Computed values

Q: What does r²SCAN give for BaGa2Sb2O7 in R32, rhombohedral?
A: The distance to the convex hull is 9 meV per atom, the energy of cohesion is 4.75 eV atom⁻¹, the theoretical density is 4.84 g cm⁻³ and the DFT+SOC formation energy is -2.021 eV atom⁻¹.

Task: estimate the r2SCAN+rVV10 result for Cs3AcBi2O6 in P-3m1.
Answer: distance to the convex hull 0.0 meV per atom, energy of cohesion 4.37 eV atom⁻¹, theoretical density 6.52 g cm⁻³ and DFT+SOC formation energy -1.954 eV atom⁻¹

Task: estimate the r2SCAN+U result for AgNiF3 in Pnma.
Answer: distance to the convex hull 0.0 meV per atom and theoretical density 6.11 g cm⁻³

Task: estimate the r2SCAN+rVV10 result for C8H6AgNO2 in P2_1/c, monoclinic.
Answer: distance to the convex hull 265 meV per atom, energy of cohesion 5.12 eV atom⁻¹ and theoretical density 2.44 g cm⁻³

Task: estimate the r2SCAN+U+rVV10 result for Rb3Cd2NiCl9 in P-3m1, trigonal.
Answer: distance to the convex hull 31 meV per atom and theoretical density 3.67 g cm⁻³

Q: What does r²SCAN give for Ca2ZrO4 in Pbam, orthorhombic?
A: The distance to the convex hull is 0.0 meV per atom, the energy of cohesion is 6.53 eV atom⁻¹ and the theoretical density is 4.22 g cm⁻³.

Task: estimate the r²SCAN result for stillwellite-type SrBAsO5.
Answer: distance to the convex hull 0.0 meV per atom, energy of cohesion 5.53 eV atom⁻¹ and theoretical density 4.21 g cm⁻³

Task: estimate the r²SCAN result for Ba10(PO4)6S in P-3.
Answer: distance to the convex hull 11 meV per atom, energy of cohesion 5.83 eV atom⁻¹ and theoretical density 4.68 g cm⁻³

Task: estimate the r²SCAN result for MgB2O4 in C2/c, monoclinic.
Answer: distance to the convex hull 34 meV per atom, energy of cohesion 6.36 eV atom⁻¹ and theoretical density 3.33 g cm⁻³

Task: estimate the r²SCAN result for YCu3O2(SeO3)2Cl in Pmmn.
Answer: distance to the convex hull 0.0 meV per atom, energy of cohesion 4.37 eV atom⁻¹ and theoretical density 4.80 g cm⁻³

Task: estimate the r²SCAN result for Ac2OS2 in P2_1/c, monoclinic.
Answer: distance to the convex hull 0.0 meV per atom, energy of cohesion 6.15 eV atom⁻¹, theoretical density 7.04 g cm⁻³ and DFT+SOC formation energy -2.986 eV atom⁻¹

Q: What does r2SCAN+rVV10 give for C18H15BrO3 in P2_1, monoclinic?
A: The distance to the convex hull is 229 meV per atom, the energy of cohesion is 5.10 eV atom⁻¹ and the theoretical density is 1.59 g cm⁻³.